Calculated properties

Crystal, Symmetry, Case, Functional, Remark, Result
SmPmK2Se4, P2/m, -, r2SCAN+rVV10, -, electron mass 2° off the ab-plane normal 0.73 mₑ; conduction-band effective mass normal to that direction 0.47 mₑ
BaSrMgAl, F-43m, -, r2SCAN, -, bare Drude plasma energy 3.62 eV; first (lowest) plasmon energy 9.47 eV; plasmonic quality factor −ε1/ε2 at 633 nm 0.22; total solar absorptance of an opaque surface 41 %; luminous transmittance of a 10 nm thick film 28 %; average interband ε₂ between 800 and 2500 nm 25
non-crystalline Ge23Sb37Te40 (at.%), -, -, r2SCAN+rVV10, a learned potential made the glass, harmonic specific heat at 100 K 0.178 J/g·K; harmonic specific heat at 150 K 0.199 J/g·K; harmonic specific heat at 200 K 0.208 J/g·K; harmonic specific heat at 250 K 0.213 J/g·K; harmonic specific heat at 300 K 0.215 J/g·K; harmonic specific heat at 400 K 0.218 J/g·K
AlZn7, Fm-3m, "Si atom occupying an Al lattice site, 1 in 4", PET-OMAD-S (machine-learned potential), -, substitutional energy 0.50 eV